{"formula": "SrGa2O4", "sg": "P2_1", "case": "temperature: 300", "xc": "Boltzmann equation in PET-MAD, on a structure that the potential relaxed and DFT didn't", "directionally averaged lattice contribution to the thermal conductivity at 300 K (MLFF + BTE) [W/m·K]": 2.01, "largest eigenvalue of the κ_l tensor at 300 K (MLIP + BTE) [W/m·K]": 2.33, "lowest directional lattice thermal conductivity at 300 K from the Boltzmann transport equation with a machine-learning interatomic potential [W/m·K]": 1.73, "ratio of maximum to minimum directional lattice thermal conductivity at 300 K from the Boltzmann transport equation with a machine learning interatomic potential": 1.34, "κ_L,avg (300 K, isotopically pure, BTE, MLIP) [W/m·K]": 2.02, "average fractional linewidth Γ/ω at T = 300 K from the phonon BTE with an ML potential [%]": 2.76}
{"formula": "Mg4NiO5", "sg": "Immm", "case": "temperature: 300", "xc": "Boltzmann equation in PET-OMat, on a structure that the potential relaxed and DFT didn't", "directionally averaged lattice contribution to the thermal conductivity at 300 K (MLFF + BTE) [W/m·K]": 23.36, "largest eigenvalue of the κ_l tensor at 300 K (MLIP + BTE) [W/m·K]": 28.57, "lowest directional lattice thermal conductivity at 300 K from the Boltzmann transport equation with a machine-learning interatomic potential [W/m·K]": 20.12, "ratio of maximum to minimum directional lattice thermal conductivity at 300 K from the Boltzmann transport equation with a machine learning interatomic potential": 1.42, "κ_L,avg (300 K, isotopically pure, BTE, MLIP) [W/m·K]": 24.58, "average fractional linewidth Γ/ω at T = 300 K from the phonon BTE with an ML potential [%]": 1.11}